First-principles data

According to r²SCAN, Sr2HoReO6 [Fm-3m] (remark: 4f levels left out) has a theoretical width of the forbidden gap in the insulating spin sub-band of 3.15 eV.
At the r²SCAN level, La6BiO12 [R-3] shows a theoretical width of the forbidden gap in the insulating spin sub-band of 2.60 eV.
According to r²SCAN+U, Cs9Fe2O8 [C2/c] has a theoretical width of the forbidden gap in the insulating spin sub-band of 2.65 eV.
According to r²SCAN+U, Mn3PaO8 [C2/m] has a theoretical width of the forbidden gap in the insulating spin sub-band of 3.37 eV.
At the r²SCAN level, NaLiUSe3 [C2/m] shows a theoretical width of the forbidden gap in the insulating spin sub-band of 2.80 eV.
At the r²SCAN level, Sr2CdPtO6 [P21/c] shows a theoretical width of the forbidden gap in the insulating spin sub-band of 2.37 eV.
According to r²SCAN, CoRuS4 [P21/c] has a theoretical width of the forbidden gap in the insulating spin sub-band of 1.31 eV.
At the r²SCAN+U level, Mo2O4(PO4) [P212121] shows a theoretical width of the forbidden gap in the insulating spin sub-band of 1.97 eV.